First-principles data

r2SCAN+U run on Li2Fe(CO3)(PO4) (space group P-1, #2) finished: nearest neighbours (C–O) = 1.25 Å, nearest neighbours (P–O) = 1.53 Å, nearest neighbours (Li–O) = 1.92 Å, nearest neighbours (Fe–O) = 1.97 Å
r2SCAN meta-GGA run on Sr3RuN3 (space group P63/m, #176) finished: nearest neighbours (Ru–N) = 1.85 Å, nearest neighbours (Sr–N) = 2.67 Å
r2SCAN meta-GGA run on SrCu2Al3 (space group P6/mmm, #191) finished: nearest neighbours (Cu–Al) = 2.59 Å, nearest neighbours (Sr–Cu) = 3.18 Å
r2SCAN meta-GGA run on Cu2ZnSbS4 (space group I-42m, #121) finished: nearest neighbours (Cu–S) = 2.30 Å, nearest neighbours (Zn–S) = 2.34 Å, nearest neighbours (Sb–S) = 2.56 Å
r2SCAN+rVV10 run on K2LiSnCl5 (space group Cmc21, #36) finished: nearest neighbours (Li–Cl) = 2.34 Å, nearest neighbours (Sn–Cl) = 2.51 Å, nearest neighbours (K–Cl) = 3.03 Å
r2SCAN+rVV10 run on Cs6YS4 (space group P63mc, #186) finished: nearest neighbours (Y–S) = 2.60 Å, nearest neighbours (Cs–S) = 3.52 Å
r2SCAN+rVV10 run on Pr3RuI3 (space group P21/m) finished: nearest neighbours (Pr–Ru) = 2.67 Å, nearest neighbours (Pr–I) = 3.23 Å
r2SCAN meta-GGA run on YMg3In2 (space group C2/m) finished: nearest neighbours (In–In) = 2.83 Å, nearest neighbours (Mg–In) = 2.84 Å, nearest neighbours (Y–In) = 3.27 Å
r2SCAN meta-GGA run on Li2Y2US6 (space group C2/m, #12) finished: nearest neighbours (U–S) = 2.67 Å, nearest neighbours (Y–S) = 2.71 Å, nearest neighbours (Li–S) = 2.72 Å
r2SCAN meta-GGA run on Y3RuAl3 (space group C2/m, #12) finished: nearest neighbours (Ru–Al) = 2.48 Å, nearest neighbours (Al–Al) = 2.69 Å, nearest neighbours (Y–Ru) = 2.85 Å, nearest neighbours (Y–Al) = 3.07 Å
r2SCAN meta-GGA run on Li3InPu3S8 (space group R-3m, #166) finished: nearest neighbours (In–S) = 2.65 Å, nearest neighbours (Li–S) = 2.74 Å, nearest neighbours (Pu–S) = 2.76 Å
r2SCAN+rVV10 run on Ba2TiTe4 (space group P21/m) finished: nearest neighbours (Ti–Te) = 2.58 Å, nearest neighbours (Ba–Te) = 3.48 Å
r2SCAN meta-GGA run on Mg2Pd2Au (space group C2/m, #12) finished: nearest neighbours (Mg–Au) = 2.76 Å, nearest neighbours (Mg–Pd) = 2.76 Å
r2SCAN meta-GGA run on Sc2CrFe5B2 (space group P4212, #90) finished: nearest neighbours (Fe–B) = 2.11 Å, nearest neighbours (Cr–Fe) = 2.44 Å, nearest neighbours (Sc–B) = 2.65 Å
r2SCAN meta-GGA run on VFe4 (space group I4/m, #87) finished: nearest neighbours (Fe–Fe) = 2.48 Å, nearest neighbours (V–Fe) = 2.51 Å
r2SCAN meta-GGA run on Ca5Ge5Si2 (space group C2/m, #12) finished: nearest neighbours (Ge–Si) = 2.36 Å, nearest neighbours (Ge–Ge) = 2.83 Å, nearest neighbours (Ca–Ge) = 3.02 Å
r2SCAN meta-GGA run on LaAg2Al10 (space group Fmmm, #69) finished: nearest neighbours (Al–Al) = 2.67 Å, nearest neighbours (Ag–Ag) = 2.68 Å, nearest neighbours (La–Al) = 3.33 Å
r2SCAN+rVV10 run on CaAsSe3 (space group P1, #1) finished: nearest neighbours (As–Se) = 2.35 Å, nearest neighbours (Se–Se) = 2.59 Å, nearest neighbours (Ca–Se) = 2.83 Å
r2SCAN+rVV10 run on Tl3Mn2ScTe6 (space group C2/m) finished: nearest neighbours (Mn–Te) = 2.85 Å, nearest neighbours (Sc–Te) = 2.91 Å, nearest neighbours (Tl–Te) = 3.30 Å
r2SCAN+rVV10 run on BaAgCmSe3 (space group Cmcm, #63) finished: nearest neighbours (Ag–Se) = 2.62 Å, nearest neighbours (Cm–Se) = 2.93 Å, nearest neighbours (Ba–Se) = 3.23 Å
r2SCAN meta-GGA run on Mg4Hf (space group I4/mmm) finished: nearest neighbours (Mg–Hf) = 3.13 Å, nearest neighbours (Mg–Mg) = 3.13 Å
r2SCAN meta-GGA run on LiNbAs2O6 (space group C2, #5) finished: nearest neighbours (As–O) = 1.77 Å, nearest neighbours (Nb–O) = 1.90 Å, nearest neighbours (Li–O) = 1.99 Å
r2SCAN+U run on Na2LaPuO6 (space group P21/c, #14) finished: nearest neighbours (Pu–O) = 1.99 Å, nearest neighbours (La–O) = 2.36 Å, nearest neighbours (Na–O) = 2.37 Å
r2SCAN+rVV10 run on K6BaCl8 (space group Fm-3m, #225) finished: nearest neighbours (Ba–Cl) = 3.02 Å, nearest neighbours (K–Cl) = 3.14 Å